* AgSe<sub>6</sub>Br<sub>2</sub> (space group P-1): r2SCAN+rVV10 states at the Fermi level per eV per atom of its element (Ag 4d) 0.21, states at the Fermi level per eV per atom of its element (Se 4p) 0.12, states at the Fermi level per eV per atom of its element (Br 4p) 0.15
* TaNi7As2 (space group I4/mmm): DFT (r2SCAN) states at the Fermi level per eV per atom of its element (Ta 5d) 0.85, states at the Fermi level per eV per atom of its element (Ni 3d) 0.44, states at the Fermi level per eV per atom of its element (As 4s) 0.038, states at the Fermi level per eV per atom of its element (As 4p) 0.35
* YNi4Zn (space group Cmmm): DFT (r2SCAN) states at the Fermi level per eV per atom of its element (Y 4d) 0.40, states at the Fermi level per eV per atom of its element (Ni 3d) 0.73, states at the Fermi level per eV per atom of its element (Zn 3d) 0.016
* AlGa<sub>2</sub>CuLa (space group I-4m2): DFT (r2SCAN) states at the Fermi level per eV per atom of its element (La 5d) 0.49, states at the Fermi level per eV per atom of its element (La 4f) 0.062, states at the Fermi level per eV per atom of its element (Cu 3d) 0.081, states at the Fermi level per eV per atom of its element (Ga 4s) 0.015, states at the Fermi level per eV per atom of its element (Ga 4p) 0.24, states at the Fermi level per eV per atom of its element (Al 3p) 0.13